Calculations on Ga$_2$AlP$_3$ (P3m1, #156) with DFT-PBEsol yield a cell volume V (6 atoms) of 121.4 Å³.
Calculations on HfZr$_4$TiN$_6$ (Cm, #8) with MACE-MPA-0 (machine-learned potential) yield a cell volume V of 280.7 Å³, a number of atoms in the cell of 24 and a volume per atom of 11.69 Å³.
With DFT-PBE, we obtain for SrCaNi$_4$As$_4$ (C2/m, #12) a unit-cell volume of 353.7 Å³, a number of formula units Z of 2 and a volume per atom of 17.69 Å³.
Calculations on Cu$_2$SbBr (P3m1, #156) with PBE+D3(BJ) yield a unit cell volume (Z = 3) of 280.9 Å³.
Calculations on MgPd$_5$Ag$_4$ (P4/mmm, #123) with EAM (force field) (remark: doubtful: it relaxed to a cell whose proportions differ from the given one's by over 8%) yield a conventional cell volume (10 atoms) of 164.6 Å³.
Calculations on TiHfPd$_6$ (P4/mmm, #123) with SevenNet-0 (machine-learned potential) yield a unit-cell volume (8 atoms) of 125.8 Å³.
With DFT-r2SCAN, we obtain for Ni$_2$Zn$_3$Sn$_2$ (P6$_3$/mmc, #194) a cell volume (Z = 2) of 243.5 Å³.
With vdW-DF-cx, we obtain for L21 Cu$_2$MnIn a unit-cell volume of 228.6 Å³ and a number of formula units Z of 4.
With DFT-r2SCAN, we obtain for RbNbCl$_6$ (R$\bar{3}$, #148) a unit-cell volume (hexagonal axes) of 664.0 Å³ and a number of atoms in the cell of 24.
Calculations on Mg$_3$In$_4$ (Cmmm, #65) with r2SCAN+rVV10 yield a unit cell volume (14 atoms) of 320.9 Å³.
Calculations on trigonal LiNbO$_3$ with vdW-DF yield a cell volume (hexagonal axes, Z = 6) of 338.2 Å³.
With PBE+U, we obtain for EuPt$_2$Sn$_3$ (Cmcm, #63) a volume of the unit cell (Z = 4) of 550.3 Å³.
With DFT-PBE, we obtain for Mg$_6$Ho$_{14}$Rh$_3$Co (Cm, #8) a volume of the conventional unit cell (Z = 2) of 1241 Å³ and a volume per atom of 25.86 Å³.
Calculations on wurtzite AlSb with PET-MAD-S 1.6 (machine-learned potential) yield a volume of the conventional unit cell (Z = 2) of 118.2 Å³ and a volume per atom of 29.54 Å³.
With DFT-r2SCAN, we obtain for Zr$_2$ZnN (Cmcm, #63) a conventional cell volume (Z = 4) of 249.6 Å³ and a volume per atom of 15.60 Å³.
With vdW-DF2, we obtain for Pd(IO$_3$)$_2$ (Pbca, #61) a unit cell volume of 590.8 Å³ and a number of formula units Z of 4.
Calculations on Cu$_3$NbS$_4$ (I$\bar{4}$2m, #121) with DFT-PBEsol yield a unit cell volume (Z = 2) of 290.2 Å³ and a volume per atom of 18.14 Å³.
Calculations on BaMg2Zn2 (Cmmm) with PET-OMat-S (machine-learned potential) yield a volume of the conventional unit cell (10 atoms) of 265.2 Å³ and a volume per atom of 26.52 Å³.
With DFT-r2SCAN, we obtain for cubic BiF₆KRb₂ (Fm3̄m, cubic) a volume of the conventional unit cell of 854.4 Å³, a number of formula units Z of 4 and a volume per atom of 21.36 Å³.
Calculations on β-Ga$_2$O$_3$ (C2/m, #12) with SevenNet-l3i5+D3(BJ) (machine-learned potential) yield a volume of the unit cell of 215.1 Å³ and a number of atoms in the cell of 20.
With DFT-r2SCAN, we obtain for Ba$_2$BiGaO$_6$ (Fm$\bar{3}$m, #225) a unit cell volume (40 atoms) of 556.4 Å³.
Calculations on Sr$_3$MgCd$_3$La (I4/mmm, #139) with DFT-PBEsol yield a conventional cell volume (32 atoms) of 998.8 Å³.
With DFT-HSE06, we obtain for Ba$_2$CaLaTe$_4$ (P2/m, #10) a unit cell volume (8 atoms) of 301.6 Å³.
Calculations on Sn$_3$GeSi$_2$N$_8$ (Pm, #6) with PET-OMat-S (machine-learned potential) yield a unit cell volume of 191.5 Å³ and a number of atoms in the cell of 14.
Calculations on FeBi2O6 (Pnnm) with DFT-PBEsol yield a unit cell volume (Z = 2) of 254.9 Å³ and a volume per atom of 14.16 Å³.
Calculations on RbBaSb (F$\bar{4}$3m, #216) with DFT (LDA) yield a conventional cell volume of 544.5 Å³ and a number of atoms in the cell of 12.
Calculations on Nb$_4$PdIn (P2/m, #10) with WC yield a unit cell volume of 105.4 Å³ and a number of formula units Z of 1.
Calculations on Ta$_6$Pt$_7$ (R$\bar{3}$m, #166) with N12 yield a conventional cell volume (hexagonal axes, Z = 3) of 637.1 Å³ and a volume per atom of 16.34 Å³.
With PET-OMAD-S (machine-learned potential), we obtain for CaCdCu$_4$O$_6$ (Pmm2, #25) a cell volume of 143.5 Å³ and a number of formula units Z of 1.
With DFT-r2SCAN, we obtain for BaNiSnGe$_2$ (Fmm2, #42) a unit cell volume of 442.8 Å³ and a number of formula units Z of 4.
With DFT (LDA), we obtain for tetragonal FeS a unit cell volume of 60.63 Å³ and a number of atoms in the cell of 4.
With PET-OMat-S (machine-learned potential), we obtain for B4 MgSe a unit-cell volume of 107.8 Å³ and a number of atoms in the cell of 4.